Computed values

Compound  Space group  Case  Method  Remark  Result
Sr2TaN3  C2/c  -  r2SCAN  -  G 41.0 GPa; modulus of elasticity 104 GPa; Poisson ratio 0.27; mass density 6.20 g/cm3; B 74.7 GPa; universal elastic anisotropy index 0.41
TlZnAsO4  P21, no. 4  -  r2SCAN  -  NLO coefficient d_powder 1.30 pm/V; max. d_SHG (all polarizations parallel) 2.83 pm/V; nonlinear optical Miller delta δ_M 0.079 pm/V
RhZn5  Immm, no. 71  -  r2SCAN  -  plasma energy ħω_p 5.25 eV; rms electron group velocity at E_F 8.65 ×10⁵ m/s; electrical resistivity times electron MFP 16.0 ×10⁻¹⁶ Ω m²; smallest principal plasma frequency 4.02 eV; max. plasma freq. 6.39 eV; ρ_0λ along the best axis 11.1 ×10⁻¹⁶ Ω m²
Ce3Co11B4  P6/mmm, no. 191  -  r2SCAN  -  ΔE_hull 14 meV/atom; cohesive energy 5.20 eV per atom; mass density 8.61 g/cm3
zirconium(IV) hydrogen phosphate  I41cd, no. 110  -  r2SCAN  -  V/N 13.3 Å3/atom
Bi2OSe2  P4/nmm, no. 129  -  PBEsol, with HSE06's band energies  -  acoustic phonon contribution to electron resistivity (to the nearest 5%) 0.00 %; momentum relaxation time τ_m of electrons 25 fs; mobility of electrons along the most favourable axis, calculated with full matrix elements 530 cm²/Vs; magnitude of the thermoelectric power α for electron doping of 10¹⁸ cm⁻³ within that model 410 μV/K; DOS effective mass m*_d of electrons with HSE06 band energies 0.82 m0; electron mobility perpendicular to the c axis 530 cm²/Vs
calcium nitride fluoride  Fd-3m, no. 227  -  PET-MAD-S 1.6 (machine-learned potential)  -  ΔH_f -2.28 eV per atom
NaBrF2  R-3m  at 15 GPa  PBEsol+D3  doubtful: the gap is so narrow that the bands may be inverted  hole effective mass (harmonic mean over directions) 0.760 m0